{"compound": "Ra2AcNbO6", "space_group": "C2/m", "method": "r²SCAN shifted to the HSE06 gap", "refractive index at long wavelengths": 2.05, "electronic permittivity": 4.20, "refractive index at 589 nm": 2.10, "birefringence at long wavelengths": 0.012, "birefringence at 589 nm": 0.013, "Abbe number": 33}
{"compound": "Y2FeB", "space_group": "R3m", "method": "r²SCAN+rVV10", "electrons per atom (filled shells, Y 4d)": 2.0, "band centre from the Fermi level (filled shells, Y 4d) [eV]": -1.71, "electrons per atom (filled shells, Fe 3d)": 6.8, "band centre from the Fermi level (filled shells, Fe 3d) [eV]": -2.16, "electrons per atom (filled shells, B 2p)": 2.7, "band centre from the Fermi level (filled shells, B 2p) [eV]": -2.81}
{"compound": "Ba2(BO3)Br", "space_group": "P-3m1", "system": "Br antisite on the O site (BrO)", "method": "HSE06", "transition level above valence band (+1/0) [eV]": 3.03, "transition level below conduction band (+1/0) [eV]": 1.86, "transition level above valence band (0/-1) [eV]": 3.47, "transition level below conduction band (0/-1) [eV]": 1.41}
{"compound": "Cs2LiIr(CN)6", "space_group": "Fm-3m", "method": "r2SCAN", "field gradient's asymmetry (N)": 0.00, "quadrupole coupling size (N) [MHz]": 3.97, "highest NQR line (N) [MHz]": 2.98}
{"compound": "Ag2SiTe2Se", "space_group": "Cmc21", "system": "p-type conduction", "method": "HSE06 + SOC", "highest power factor over relaxation time (with a coefficient of at least 100 microvolt per K, 600 K) [×10¹⁰ W/(m K² s)]": 16}
{"compound": "TiCrFeGa", "space_group": "F-43m", "method": "r2SCAN", "magnetisation [T]": 0.66}
{"compound": "K2TlWBr8", "space_group": "P-1", "method": "r²SCAN+U+rVV10", "sizes of spin moments (with spin-orbit coupling, Tl) [μB]": 0.19, "sizes of spin moments (with spin-orbit coupling, W) [μB]": 1.31, "net spin moment (with spin-orbit coupling) [μB per formula unit]": 0.97}
{"compound": "Cs3Mn4P12O36", "space_group": "Cm", "method": "r²SCAN+U", "energy of formation [eV/atom]": -2.45}
{"compound": "LiAgSr2As2", "space_group": "P-4m2", "method": "PBEsol", "volume [Å³/atom]": 23.2}
{"compound": "LiScCl4", "space_group": "P2/m", "method": "r²SCAN+rVV10 shifted to the HSE06 gap", "refractive index at 589 nm (at 28° from c)": 1.80, "refractive index at 589 nm (along b)": 1.85, "refractive index at 589 nm (at 26° from a)": 1.90}
{"compound": "CuIr3", "space_group": "Cmmm", "system": "-1.2% uniaxial strain along [100]", "method": "r2SCAN", "lowest optical phonon at the zone centre (negative if imaginary) [cm⁻¹]": 70.30}
{"compound": "InGa3Al3As7", "space_group": "R3m", "system": "(0001) plane strained biaxially by -1.5%", "method": "PBEsol", "hole mass (harmonic mean over directions) [m_e]": 0.177, "energy relative to the unstrained cell [meV/atom]": 5.079, "mean in-plane stress, positive in tension [GPa]": -2.359}
{"compound": "magnesium hexafluorogermanate", "space_group": "R-3", "method": "r²SCAN+rVV10", "bulk modulus [GPa]": 38}
{"compound": "La4Ir2Sn", "space_group": "Cmcm", "method": "r2SCAN", "field gradient Vzz (Sn) [×10²¹ V/m²]": -11.7, "field gradient's asymmetry (Sn)": 0.42}
{"compound": "BeAlB", "space_group": "F-43m", "system": "electrons as charge carriers", "method": "HSE06 + SOC", "Seebeck coefficient at 900 K (doping 1e+18 per cm³) [μV/K]": 5, "Seebeck coefficient at 900 K (doping 1e+19 per cm³) [μV/K]": -45, "Seebeck coefficient at 900 K (doping 1e+20 per cm³) [μV/K]": -170, "Seebeck coefficient at 900 K (doping 1e+21 per cm³) [μV/K]": -68}
{"compound": "La3ThN4(310) slab", "space_group": "Pm-3m", "method": "r2SCAN", "surface energy [J/m2]": 0.96}
{"compound": "SrCaGaSi", "space_group": "Amm2", "method": "r2SCAN", "mean interband ε2 from 800 to 2500 nm": 7.9}
{"compound": "Ba2Ag2Te3", "space_group": "C2/m", "method": "r²SCAN+rVV10", "bulk modulus [GPa]": 38}
{"compound": "strontium hexafluorogermanate", "space_group": "R-3", "method": "r2SCAN", "hole self-trapping energy [eV]": 1.61, "depth of the self-trapped hole's level [eV]": 4.21, "hole hopping barrier [eV]": 0.10}
{"compound": "TaFe2Ru", "space_group": "P4mm", "method": "r2SCAN", "reflectance (450 nm) [%]": 56, "reflectance (550 nm) [%]": 58, "reflectance (633 nm) [%]": 60, "reflectance (650 nm) [%]": 60}
{"compound": "C8H4F3N", "space_group": "P21/c", "system": "O on the F site (OF), 4e Wyckoff site, (x, y, z) = (0.44, 0.51, 0.36)", "method": "r²SCAN+rVV10 with HSE06 band edges", "transition level above valence band (+1/0) [eV]": 0.20, "transition level below conduction band (+1/0) [eV]": 4.57, "transition level above valence band (0/-1) [eV]": 1.85, "transition level below conduction band (0/-1) [eV]": 2.92}
{"compound": "interfacial Pt_Zr in ZrB2(0001)/GaN(0001)", "system": "2.85×10¹⁴ atoms/cm²", "method": "r2SCAN", "remark": "a lone dopant may differ; an idealized interface; this method failed its lab check on Si and Ge", "energy relative to the main interface site (in place of Zr, in the first atomic layer of ZrB2) [eV]": 0.00, "energy relative to the main interface site (in place of Zr, in the interior of ZrB2) [eV]": 2.82}
{"compound": "In15Sn4Bi", "space_group": "P4/mmm", "method": "r2SCAN", "plasma frequency [eV]": 7.83, "rms Fermi velocity [×10⁵ m/s]": 11.8, "resistivity times mean free path [×10⁻¹⁶ Ω m²]": 10.1, "lowest plasma frequency [eV]": 7.80, "highest plasma frequency [eV]": 7.88, "resistivity times mean free path along best axis [×10⁻¹⁶ Ω m²]": 9.85}
{"compound": "Ca2Ir4GaSi3", "space_group": "P-4m2", "method": "r2SCAN", "plasma frequency [eV]": 4.05, "rms Fermi velocity [×10⁵ m/s]": 5.35, "resistivity times mean free path [×10⁻¹⁶ Ω m²]": 16.7, "lowest plasma frequency [eV]": 3.03, "highest plasma frequency [eV]": 4.47, "resistivity times mean free path along best axis [×10⁻¹⁶ Ω m²]": 13.6}